Simulation summary

V₄O₉ (space group C222₁), temperature: 300
functional: Boltzmann equation in PET-OMat, on a structure that the potential relaxed and DFT didn't
average phonon thermal conductivity at room temperature from Boltzmann transport with an ML potential: 1.69 W m⁻¹ K⁻¹
lattice thermal conductivity along the most conductive direction at room temperature from the Boltzmann transport equation with a machine-learned potential: 2.07 W m⁻¹ K⁻¹
lowest principal lattice thermal conductivity (LTC) at room temperature from a phonon BTE calculation with a machine learning potential (MLP): 1.24 W m⁻¹ K⁻¹
ratio of largest to smallest principal lattice thermal conductivity at room temperature from the phonon Boltzmann equation with a machine-learnt potential: 1.67
κ_L,avg (300 K, isotopically pure, BTE, MLIP): 1.70 W m⁻¹ K⁻¹
average phonon linewidth-to-frequency ratio at room temperature from the Boltzmann transport equation with a machine-learned interatomic potential: 2.61 %

chalcopyrite MgSiAs₂, temperature: 300
functional: Boltzmann equation in PET-MAD, on a structure that the potential relaxed and DFT didn't
average phonon thermal conductivity at room temperature from Boltzmann transport with an ML potential: 25.25 W m⁻¹ K⁻¹
lattice thermal conductivity along the most conductive direction at room temperature from the Boltzmann transport equation with a machine-learned potential: 25.78 W m⁻¹ K⁻¹
lowest principal lattice thermal conductivity (LTC) at room temperature from a phonon BTE calculation with a machine learning potential (MLP): 24.98 W m⁻¹ K⁻¹
ratio of largest to smallest principal lattice thermal conductivity at room temperature from the phonon Boltzmann equation with a machine-learnt potential: 1.03
κ_L,avg (300 K, isotopically pure, BTE, MLIP): 25.53 W m⁻¹ K⁻¹
average phonon linewidth-to-frequency ratio at room temperature from the Boltzmann transport equation with a machine-learned interatomic potential: 0.50 %

VLaO₄ (space group I4₁/amd), temperature: 300
functional: Boltzmann equation in PET-MAD, on a structure that the potential relaxed and DFT didn't
average phonon thermal conductivity at room temperature from Boltzmann transport with an ML potential: 7.26 W m⁻¹ K⁻¹
lattice thermal conductivity along the most conductive direction at room temperature from the Boltzmann transport equation with a machine-learned potential: 10.22 W m⁻¹ K⁻¹
lowest principal lattice thermal conductivity (LTC) at room temperature from a phonon BTE calculation with a machine learning potential (MLP): 5.78 W m⁻¹ K⁻¹
ratio of largest to smallest principal lattice thermal conductivity at room temperature from the phonon Boltzmann equation with a machine-learnt potential: 1.77
κ_L,avg (300 K, isotopically pure, BTE, MLIP): 7.27 W m⁻¹ K⁻¹
average phonon linewidth-to-frequency ratio at room temperature from the Boltzmann transport equation with a machine-learned interatomic potential: 2.01 %

Al₂MgGeAs₄ (space group I4̄2m), temperature: 300
functional: Boltzmann equation in PET-MAD, on a structure that the potential relaxed and DFT didn't
average phonon thermal conductivity at room temperature from Boltzmann transport with an ML potential: 28.52 W m⁻¹ K⁻¹
lattice thermal conductivity along the most conductive direction at room temperature from the Boltzmann transport equation with a machine-learned potential: 28.97 W m⁻¹ K⁻¹
lowest principal lattice thermal conductivity (LTC) at room temperature from a phonon BTE calculation with a machine learning potential (MLP): 27.62 W m⁻¹ K⁻¹
ratio of largest to smallest principal lattice thermal conductivity at room temperature from the phonon Boltzmann equation with a machine-learnt potential: 1.05
κ_L,avg (300 K, isotopically pure, BTE, MLIP): 29.06 W m⁻¹ K⁻¹
average phonon linewidth-to-frequency ratio at room temperature from the Boltzmann transport equation with a machine-learned interatomic potential: 0.48 %

PtSb2 (space group Pa-3), temperature: 300
functional: Boltzmann equation in PET-MAD, on a structure that the potential relaxed and DFT didn't
average phonon thermal conductivity at room temperature from Boltzmann transport with an ML potential: 14.80 W m⁻¹ K⁻¹
lattice thermal conductivity along the most conductive direction at room temperature from the Boltzmann transport equation with a machine-learned potential: 14.80 W m⁻¹ K⁻¹
lowest principal lattice thermal conductivity (LTC) at room temperature from a phonon BTE calculation with a machine learning potential (MLP): 14.80 W m⁻¹ K⁻¹
ratio of largest to smallest principal lattice thermal conductivity at room temperature from the phonon Boltzmann equation with a machine-learnt potential: 1.00
κ_L,avg (300 K, isotopically pure, BTE, MLIP): 14.93 W m⁻¹ K⁻¹
average phonon linewidth-to-frequency ratio at room temperature from the Boltzmann transport equation with a machine-learned interatomic potential: 0.32 %
lab value: thermal conductivity = 0.4 W/(cm K) (single crystal, 300 K, total, about 25% from carriers)

InAuZr (space group F4̄3m), temperature: 300
functional: Boltzmann equation in PET-MAD, on a structure that the potential relaxed and DFT didn't
average phonon thermal conductivity at room temperature from Boltzmann transport with an ML potential: 6.86 W m⁻¹ K⁻¹
lattice thermal conductivity along the most conductive direction at room temperature from the Boltzmann transport equation with a machine-learned potential: 6.86 W m⁻¹ K⁻¹
lowest principal lattice thermal conductivity (LTC) at room temperature from a phonon BTE calculation with a machine learning potential (MLP): 6.86 W m⁻¹ K⁻¹
ratio of largest to smallest principal lattice thermal conductivity at room temperature from the phonon Boltzmann equation with a machine-learnt potential: 1.00
κ_L,avg (300 K, isotopically pure, BTE, MLIP): 6.90 W m⁻¹ K⁻¹
average phonon linewidth-to-frequency ratio at room temperature from the Boltzmann transport equation with a machine-learned interatomic potential: 1.21 %

CaCs₂Se₂O₆ (space group R3̄m), temperature: 300
functional: Boltzmann equation in PET-MAD, on a structure that the potential relaxed and DFT didn't
average phonon thermal conductivity at room temperature from Boltzmann transport with an ML potential: 1.31 W m⁻¹ K⁻¹
lattice thermal conductivity along the most conductive direction at room temperature from the Boltzmann transport equation with a machine-learned potential: 1.55 W m⁻¹ K⁻¹
lowest principal lattice thermal conductivity (LTC) at room temperature from a phonon BTE calculation with a machine learning potential (MLP): 0.85 W m⁻¹ K⁻¹
ratio of largest to smallest principal lattice thermal conductivity at room temperature from the phonon Boltzmann equation with a machine-learnt potential: 1.83
κ_L,avg (300 K, isotopically pure, BTE, MLIP): 1.32 W m⁻¹ K⁻¹
average phonon linewidth-to-frequency ratio at room temperature from the Boltzmann transport equation with a machine-learned interatomic potential: 4.00 %

Rh₂MgO₄ (space group Fd3̄m), temperature: 300
functional: Boltzmann equation in PET-MAD, on a structure that the potential relaxed and DFT didn't
average phonon thermal conductivity at room temperature from Boltzmann transport with an ML potential: 52.58 W m⁻¹ K⁻¹
lattice thermal conductivity along the most conductive direction at room temperature from the Boltzmann transport equation with a machine-learned potential: 52.58 W m⁻¹ K⁻¹
lowest principal lattice thermal conductivity (LTC) at room temperature from a phonon BTE calculation with a machine learning potential (MLP): 52.58 W m⁻¹ K⁻¹
ratio of largest to smallest principal lattice thermal conductivity at room temperature from the phonon Boltzmann equation with a machine-learnt potential: 1.00
κ_L,avg (300 K, isotopically pure, BTE, MLIP): 52.84 W m⁻¹ K⁻¹
average phonon linewidth-to-frequency ratio at room temperature from the Boltzmann transport equation with a machine-learned interatomic potential: 0.54 %